Pt2PdSi [C2/m]; DFT (r2SCAN); net magnetic moment: 0.00 μB/formula unit
SnAl2Co8Mn4Si [C2/m, monoclinic]; DFT-LDA (remark: another spin order may be lower); magnetic moment: 18.01 μB/formula unit
laitakarite (Bi4Se2S); r2SCAN+rVV10; net moment per formula unit: 0.00 μB
CaBa2Br6 [Immm, orthorhombic]; DFT (r2SCAN); total spin moment: 0.00 μB/formula unit
HgCdTeSe [R3m]; r2SCAN+rVV10; magnetic moment: 0.00 μB/formula unit
Cu10Mn2Sb4S13 [I-42m]; hybrid DFT (HSE06); magnetic moment per formula unit: 0.00 μB
GaS [R-3m, rhombohedral]; r2SCANh; magnetic moment per formula unit: 0.00 μB
NiCoRuFe [Fmmm, orthorhombic]; DFT (PBEsol) (remark: another spin order may be lower); magnetic moment: 3.25 μB per formula unit
PtZr3 [Pm-3n, cubic]; DFT-LDA; net moment per formula unit: 0.00 μB
Ga20Sc3Lu9O48 [R32, rhombohedral]; DFT (r2SCAN); total spin moment per formula unit: 0.00 μB
Pt2Sc5 [Ibam, orthorhombic]; DFT (r2SCAN); magnetic moment: 0.00 μB per formula unit
PbFe2SrBa2O9 [P-3m1, trigonal]; LAK (remark: another spin order may be lower); total magnetic moment per formula unit: 7.99 μB